Computed values

r2SCAN meta-GGA gives PtSrAs₂ (space group No. 63) a bulk modulus K of 85 GPa.
r2SCAN meta-GGA gives Bi₄Ti₃Ca (space group No. 69) a bulk modulus K of 61 GPa.
MACE-MPA-0 (machine-learned potential) gives Cu₂Ni₅V (space group No. 139) a bulk modulus K of 182 GPa.
r2SCAN+rVV10 gives SrMgSb2 (space group Pnma) a bulk modulus K of 38 GPa.
r2SCAN+U gives MoNbSr₂O₆ (space group No. 12) a bulk modulus K of 169 GPa.
PET-MAD-S 1.6 (machine-learned potential) predicts that MoRbTeO₆ (space group No. 149) has a bulk modulus K of 51 GPa.
r2SCAN meta-GGA predicts that ZnGd₂BaO₅ (space group No. 62) has a bulk modulus K of 133 GPa.
r2SCAN meta-GGA gives Pd₅ZrSc₄ (space group No. 123) a bulk modulus K of 125 GPa.
r2SCAN meta-GGA predicts that Y3Mg2Sb3O14 (space group R-3m) has a bulk modulus K of 173 GPa.
r2SCAN meta-GGA gives AlNi₂La (space group No. 166) a bulk modulus K of 88 GPa.
r2SCAN+rVV10 predicts that CaC2-type yttrium dicarbide has a bulk modulus K of 123 GPa.
r2SCAN+rVV10 predicts that GeSb₄Se₄ (space group No. 164) has a bulk modulus K of 35 GPa.
MACE-MPA-0 (machine-learned potential) gives Pd₆Sc₃YMg₂ (space group No. 107) a bulk modulus K of 90 GPa.
r2SCAN meta-GGA gives InMg₂Sr₅ (space group No. 55) a bulk modulus K of 18 GPa.
r2SCAN+rVV10 predicts that ZrSnS4 (space group C2/m) has a bulk modulus K of 35 GPa.
r2SCAN meta-GGA gives GaInSr₃Si₂ (space group No. 44) a bulk modulus K of 45 GPa.